Calculated properties

Calculations on a substitutional Li impurity at the Mg site (Li_Mg) in ordered Mg0.5Hg0.5Te (I-42d) with HSE yield a (1-/1+) defect level above the top of the valence band of 0.33 eV and a (1-/1+) defect level below the bottom of the conduction band of 1.30 eV.
With HSE, we obtain for a defect pair of a substitutional Ti impurity at the Si site and a substitutional P impurity at the Si site (Ti_Si–P_Si) in 4H-SiC a (0/1+) defect level above the top of the valence band of 2.44 eV and a (0/1+) defect level below the bottom of the conduction band of 0.70 eV.
With r2SCAN with HSE06 band edges, we obtain for Pr on Ba's site in Ba2(BO3)Br (P-3m1) (site 2d at 1/3 2/3 0.07) (remark: further charges may be stable; 4f levels left out) a (0/1+) defect level above the top of the valence band of 4.28 eV.
Calculations on a vacant C site (Va_C) in Ba3Ir(CN)3 (P63/m) with r2SCAN with HSE06 band edges yield a (0/1+) defect level above the top of the valence band of 0.11 eV, a (0/1+) defect level below the bottom of the conduction band of 1.02 eV, a (1-/0) defect level above the top of the valence band of 0.64 eV, a (1-/0) defect level below the bottom of the conduction band of 0.49 eV, a (2-/1-) defect level above the top of the valence band of 1.05 eV and a (2-/1-) defect level below the bottom of the conduction band of 0.08 eV.
With r2SCAN with HSE06 band edges, we obtain for a vacant Tm site (Va_Tm) in perovskite LaTmO3 (remark: further charges may be stable; 4f levels left out) a (2+/3+) defect level above the top of the valence band of 0.49 eV, a (2+/3+) defect level below the bottom of the conduction band of 5.95 eV, a (1+/2+) defect level above the top of the valence band of 0.88 eV, a (1+/2+) defect level below the bottom of the conduction band of 5.57 eV, a (3-/1+) defect level above the top of the valence band of 1.29 eV and a (3-/1+) defect level below the bottom of the conduction band of 5.16 eV.
With HSE, we obtain for As on the Ga site (As_Ga) in ordered Ga0.25Al0.75As (P-43m) a (1+/2+) defect level above the top of the valence band of 0.65 eV, a (1+/2+) defect level below the bottom of the conduction band of 1.25 eV, a (0/1+) defect level above the top of the valence band of 1.07 eV and a (0/1+) defect level below the bottom of the conduction band of 0.83 eV.
With r2SCAN with HSE06 band edges, we obtain for a vacant Al site (Va_Al) in Al5As3S3 (Pmm2) (Wyck. 1a, frac. coords. 0 0 0) (remark: further charges may be stable) a (3-/2-) defect level above the top of the valence band of 1.79 eV and a (3-/2-) defect level below the bottom of the conduction band of 0.52 eV.
With HSE, we obtain for a substitutional Ti impurity at the Ta site (Ti_Ta) in Ta2PdS6 (C2/m) a (1-/0) defect level above the top of the valence band of 0.01 eV and a (1-/0) defect level below the bottom of the conduction band of 0.29 eV.